bilayer of KC3H3O3; r2SCAN+rVV10; separation energy per unit area: 0.219 J/m²; tangential stiffness: 9.0 GPa/nm; interlayer gap between outermost atomic planes: 0.047 Å
ZnPdF6(0001) grown on YOF(0001); r2SCAN+rVV10; work of separation per unit area: 0.41 J/m²; closest atomic contact across the interface: 2.01 Å; interface dipole (ID): 1.38 eV
Pd5B2(100) grown on Hf3AlN(001); r2SCAN+rVV10; work of separation per unit area: 3.98 J/m²; closest atomic contact across the interface: 2.47 Å; Φ(film) − Φ(substrate): 0.759 eV
Ag(001)/tungsten carbide-structured TaN(10−10); r2SCAN+rVV10; interface separation energy: 1.39 J/m²; work of adhesion (limited to the metal's work of cohesion): 1.39 J/m²; Young–Dupré contact angle: 86 °; interfacial distance: 2.24 Å
Au(111)/Al2SiO5(101); r2SCAN+rVV10 (remark: this method failed a lab check: a work of adhesion's change between two substrates); interface separation energy: 0.480 J/m²; work of adhesion (limited to the metal's work of cohesion): 0.479 J/m²; Young–Dupré contact angle: 127 °
Ti(10-10) grown on Co2Si(001); r2SCAN+rVV10; work of separation per unit area: 5.00 J/m²; closest atomic contact across the interface: 2.25 Å; Φ(film) − Φ(substrate): -0.721 eV
Im-3m Ta(100) on I4/mmm CaO2(001); r2SCAN+rVV10 (remark: this method failed a lab check: work of separation); work of separation per unit area: 12.1 J/m²
ZrSiS(001) grown on LaOCl(001); r2SCAN+rVV10 (remark: this method failed a lab check: work of separation); work of separation per unit area: 0.23 J/m²